With DFT (r2SCAN), we obtain for Tl₂RhF₆ (space group P-3m1) a shortest Rh–F distance of 1.92 Å and a shortest Tl–F distance of 2.93 Å.
Calculations on Rb₂InHCl₆ (space group Cm) with r2SCAN+rVV10 yield a shortest H–Cl distance of 1.30 Å, a shortest In–Cl distance of 2.42 Å and a shortest Rb–Cl distance of 3.33 Å.
Calculations on C6H18O8P2Zn (space group C2/c) with r2SCAN+rVV10 yield a shortest H–O distance of 0.98 Å, a shortest H–C distance of 1.09 Å, a shortest P–O distance of 1.51 Å and a shortest Zn–O distance of 1.93 Å.
Calculations on PbMgO₃ (space group R3c) with DFT (r2SCAN) yield a shortest Mg–O distance of 2.06 Å and a shortest Pb–O distance of 2.13 Å.
With DFT (r2SCAN), we obtain for GdYSe2F2 (space group P4mm) a shortest Y–F distance of 2.47 Å, a shortest Gd–F distance of 2.49 Å, a shortest Gd–Se distance of 2.93 Å and a shortest Y–Se distance of 2.93 Å.
Calculations on manganese thiophosphate (MnPS₃) (space group P2₁/c) with DFT (r2SCAN) yield a shortest P–S distance of 2.03 Å and a shortest Mn–S distance of 2.52 Å.
With r2SCAN+rVV10, we obtain for Cs6AgI5 (space group C2/m) a shortest Cs–Ag distance of 3.78 Å and a shortest Cs–I distance of 3.82 Å.
With r2SCAN+rVV10, we obtain for BaAl4Te7 (space group Pmn21) a shortest Al–Te distance of 2.58 Å and a shortest Ba–Te distance of 3.68 Å.
Calculations on cotunnite HfO2 (space group Pnma) with DFT (r2SCAN) yield a shortest Hf–O distance of 2.13 Å.
With r2SCAN+rVV10, we obtain for Cs₃P₇ (space group P4₁) a smallest phosphorus–phosphorus separation d_min of 2.13 Å and a shortest Cs–P distance of 3.54 Å.
With DFT (r2SCAN), we obtain for GdCoGa₂ (space group Cmmm) a shortest Co–Ga distance of 2.39 Å and a shortest Gd–Ga distance of 3.09 Å.
With r2SCAN+rVV10, we obtain for Na₂CeAcTe₄ (space group P2/m) a shortest Ce–Te distance of 3.22 Å, a shortest Na–Te distance of 3.23 Å and a shortest Ac–Te distance of 3.30 Å.
With DFT (r2SCAN), we obtain for Sc₄GeSiC (space group Cmcm) a shortest Sc–C distance of 2.16 Å, a shortest Sc–Ge distance of 2.78 Å and a shortest Sc–Si distance of 2.79 Å.
With r2SCAN+U, we obtain for Rb₃Tl₂PuO₆ (space group C2/m) a shortest Pu–O distance of 1.92 Å, a shortest Tl–O distance of 2.55 Å and a shortest Rb–O distance of 2.78 Å.
With r2SCAN+rVV10, we obtain for C₁₀H₁₈Cl₂CoN₆ (space group P-1) a shortest N–H distance of 1.02 Å, a shortest C–H distance of 1.09 Å, a shortest C–N distance of 1.34 Å, a smallest carbon–carbon separation d_min of 1.39 Å, a shortest Co–N distance of 1.97 Å and a shortest Co–Cl distance of 2.23 Å.
Calculations on K₃HBr₂ (space group P-3m1) with r2SCAN+rVV10 yield a shortest K–H distance of 2.97 Å and a shortest K–Br distance of 3.23 Å.
With DFT (r2SCAN), we obtain for ZnInGa₂ (space group P4/mmm) a shortest Zn–Ga distance of 2.79 Å and a smallest indium–indium separation d_min of 3.03 Å.
Calculations on hatchite (TlAgPbAs₂S₅) with r2SCAN+rVV10 yield a shortest As–S distance of 2.24 Å, a shortest Ag–S distance of 2.49 Å, a shortest Pb–S distance of 2.82 Å and a shortest Tl–S distance of 3.01 Å.
With r2SCAN+rVV10, we obtain for KNiAs (space group C2/m) a shortest Ni–As distance of 2.24 Å and a shortest K–Ni distance of 3.19 Å.
Calculations on L12 ZrPt3 (space group Pm-3m) with DFT (r2SCAN) yield a shortest Zr–Pt distance of 2.84 Å.
With DFT (r2SCAN), we obtain for HgCrTeO₆ (space group C2/c) a shortest Cr–O distance of 1.86 Å, a shortest Te–O distance of 1.92 Å and a shortest Hg–O distance of 2.07 Å.
With DFT (r2SCAN), we obtain for Lu₅Os₂O₁₂ (space group C2/m) a shortest Os–O distance of 1.95 Å and a shortest Lu–O distance of 2.13 Å.
With DFT (r2SCAN), we obtain for SrAuZn2Ga (space group Imm2) a shortest Zn–Ga distance of 2.55 Å, a shortest Au–Ga distance of 2.59 Å and a shortest Sr–Au distance of 3.40 Å.
Calculations on Pu₂Br₃F₂ (space group C2/m) with r2SCAN+rVV10 yield a shortest Pu–F distance of 2.38 Å and a shortest Pu–Br distance of 2.97 Å.